Computed values

According to r²SCAN, ordered Cu$_2$Ga$_{0.5}$Al$_{0.5}$ (C2/m, monoclinic) has a unit cell volume (12 atoms) of 148.6 Å³ and a volume per atom of 12.38 Å³.
According to rev-vdW-DF2, Ti2NbN3 (Pmmn) has a unit cell volume of 118.9 Å³, a number of atoms in the cell of 12 and a volume per atom of 9.908 Å³.
According to LAK, RbScO2 (P4/nmm) has a unit cell volume (Z = 2) of 143.5 Å³.
According to r²SCAN, Li2MgSnS4 (P4122) has a unit cell volume of 577.0 Å³ and a number of atoms in the cell of 32.
At the MACE-MPA-0+D3(BJ) (machine-learned potential) level, SiSeS (P2$_1$, monoclinic) shows a unit cell volume (12 atoms) of 298.5 Å³.
At the HSE06 level, GaZnTi$_6$ (Pm-3, cubic) shows a unit cell volume (Z = 1) of 128.7 Å³.
At the r2SCAN+rVV10 level, RuMoSi (F-43m, cubic) shows a unit cell volume of 191.9 Å³, a number of formula units Z of 4 and a volume per atom of 15.99 Å³.
At the r²SCAN level, ZrMoSb4 (Cm) shows a unit cell volume (Z = 2) of 280.8 Å³.
At the CHGNet 0.3.0 (machine-learned potential) level, VTiO$_4$ (Cmmm, orthorhombic) shows a unit cell volume of 126.1 Å³ and a number of formula units Z of 2.
At the PET-MAD-S 1.6 (machine-learned potential) level, Sn$_2$Ni$_3$O$_2$ (R-3m, rhombohedral) shows a unit cell volume (hexagonal axes) of 304.0 Å³, a number of formula units Z of 3 and a volume per atom of 14.48 Å³.
According to PBEsol, TaSiC2 (P63mc) has a unit cell volume of 97.58 Å³ and a number of atoms in the cell of 8.
According to r2SCAN+rVV10, Ge$_2$ClF$_3$ (C222$_1$, orthorhombic) has a unit cell volume (24 atoms) of 451.2 Å³.
At the r2SCAN+rVV10 level, CsYbGeTe3 (Cmcm) shows a unit cell volume (24 atoms) of 903.6 Å³ and a volume per atom of 37.65 Å³.
According to r²SCAN, GeRu$_2$O$_6$ (P2$_1$/c, monoclinic) has a unit cell volume of 728.6 Å³ and a number of formula units Z of 8.
According to r²SCAN, Ni2Ir3Zn3 (P4/mmm) has a unit cell volume of 102.4 Å³ and a number of formula units Z of 1.
At the PBE level, NiBiO$_2$S (P4mm, tetragonal) shows a unit cell volume (5 atoms) of 77.46 Å³.
According to vdW-DF2, MgCdS2 (I41/amd) has a unit cell volume of 332.2 Å³ and a number of formula units Z of 4.
At the r²SCAN level, Ca$_2$SrTe$_2$Se (C2/m, monoclinic) shows a unit cell volume of 767.0 Å³ and a number of atoms in the cell of 24.
According to r²SCAN, MoTaTi$_2$ (Immm, orthorhombic) has a unit cell volume (8 atoms) of 134.0 Å³.
According to rigid-ion Morse (force field), SnSi$_3$O$_8$ (P2/m, monoclinic) has a unit cell volume of 110.2 Å³ and a number of formula units Z of 1.
At the HSE06 level, Ga$_{18}$La$_6$Ca$_5$O$_6$SeS$_{36}$ (P1, triclinic) shows a unit cell volume (72 atoms) of 1601 Å³.
At the PBEsol level, TaPO$_5$ (C2/c, monoclinic) shows a unit cell volume of 360.5 Å³ and a number of formula units Z of 4.
At the PBEsol level, CoTi2S4 (Fd-3m) shows a unit cell volume of 930.2 Å³ and a number of atoms in the cell of 56.
At the r2SCAN+rVV10 level, germanium monoxide (Cmce, orthorhombic) shows a unit cell volume (Z = 8) of 233.7 Å³ and a volume per atom of 14.61 Å³.